Computed values

According to r²SCAN with HSE06 band edges, Ni on the Si site in Ba$_2$Si$_5$N$_8$ (space group Pmn2$_1$) (Wyckoff position 4b at (0.25, 0.66, 0.19), most favourable chemical potential limit for the defect) (remark: further charges may be stable) has a formation energy with Fermi level in mid gap of 2.91 eV.

At the DFT (r2SCAN) level, Mn2PtGe (space group P4/mmm) (remark: without LO-TO splitting) shows a top optical phonon of 247 cm-1.

According to DFT (r2SCAN), Ti$_3$WHfC$_5$ (space group R3m) (at 4 GPa) has a change in volume of -1.379 %.

At the PET-OMAD-S (machine-learned potential) level, Pb4HgSTe4 (space group R3m) shows an energy of formation of -0.3 eV/atom.

At the DFT (r2SCAN) level, In$_2$RuNi (space group P4/mmm) shows a resistivity times mean free path along worst axis of 18.0 ×10⁻¹⁶ Ω m².

At the r²SCAN + spin-orbit coupling level, BaAg2CrSe4 (space group I222) shows an orbital moments (spins along c, Ag) of 0.006 μB, an orbital moments (spins along c, Cr) of -0.014 μB, an orbital moments (spins along c, Se) of 0.002 μB, an orbital moments (spins along b, Ag) of 0.003 μB and an orbital moments (spins along b, Cr) of -0.010 μB.

According to PBEsol+DMFT, Ni$_7$Fe$_2$ (space group P-31m) has a largest lasting moment of a d shell in the paramagnet of 2.144 μB and a largest instantaneous moment of a d shell of 2.527 μB.

At the HSE06 + spin-orbit coupling level, Ga$_2$Ir (space group Cmcm) shows a undoped conductivity over relaxation time (a, 300 K) of 1000 ×10¹⁸ per Ω m s, a undoped conductivity over relaxation time (a, 600 K) of 1000 ×10¹⁸ per Ω m s, a undoped conductivity over relaxation time (a, 900 K) of 1000 ×10¹⁸ per Ω m s, a undoped conductivity over relaxation time (b, 300 K) of 110 ×10¹⁸ per Ω m s, a undoped conductivity over relaxation time (b, 600 K) of 110 ×10¹⁸ per Ω m s and a undoped conductivity over relaxation time (b, 900 K) of 100 ×10¹⁸ per Ω m s.

According to hybrid DFT (HSE06), the (100) surface plane of ordered Mg$_{0.75}$Cd$_{0.25}$O (space group Pmn2$_1$) (terminated by MgCdO$_2$ over O, from the bulk band edges) has a surface ionization energy of 6.6 eV.

According to hybrid DFT (HSE06), ZnAg$_2$SiTe$_4$ (space group I-4) has a birefringence at 248 nm on HSE06's bands of 0.556 and a refractive index at 248 nm on HSE06's bands of 2.69.

According to r²SCAN+U, ZnFe$_3$P$_4$O$_{14}$ (space group P2$_1$/c) has a mean Bader charge (Zn) of 1.47 e, a mean Bader charge (Fe) of 1.54 e, a mean Bader charge (P) of 3.88 e and a mean Bader charge (O) of -1.54 e.

According to r²SCAN+rVV10, HoSmTl$_2$S$_4$ (space group P2/m) has a volume of 26 Å³/atom.